DFT results

r²SCAN predicts that Ca4LaO5 (I4/m) has a cell volume V (20 atoms) of 290.8 Å³.
GGA-PBEsol gives MoRu6 (C2/m) a cell volume V (14 atoms) of 190.8 Å³.
SevenNet-0 (machine-learned potential) predicts that double perovskite Sr2CoReO6 (remark: not the ground state) has a conventional cell volume of 254.4 Å³ and a number of atoms in the cell of 20.
r2SCAN+D4 predicts that LiGaTe2 (Pna21) has a conventional cell volume (Z = 4) of 474.7 Å³.
r²SCAN gives LiSrGa3 (R-3m) a unit cell volume (hexagonal axes, Z = 6) of 646.8 Å³.
r²SCAN gives Pd(HF2)F4 (C2/c) a volume of the unit cell of 381.8 Å³ and a number of atoms in the cell of 32.
r²SCAN gives ZnInN (P4/nmm) a unit cell volume of 92.48 Å³ and a number of formula units Z of 2.
HSE gives Fr4ZnAs2 (R-3m) a volume of the conventional unit cell (hexagonal axes) of 1023 Å³, a number of atoms in the cell of 21 and a volume per atom of 48.70 Å³.
GGA-PBEsol predicts that MgCdZn2O4 (Ima2) has a unit cell volume of 430.9 Å³, a number of atoms in the cell of 32 and a volume per atom of 13.46 Å³.
r²SCAN predicts that La3Y2C (P63/mmc) has a unit cell volume of 363.8 Å³, a number of atoms in the cell of 12 and a volume per atom of 30.32 Å³.
GGA-PBEsol gives BaGaSi (P-6m2) a unit cell volume of 77.48 Å³, a number of formula units Z of 1 and a volume per atom of 25.83 Å³.
CHGNet 0.3.0 (machine-learned potential) gives TaNbPt2Pd8 (C2/m) a unit cell volume of 375.9 Å³ and a number of formula units Z of 2.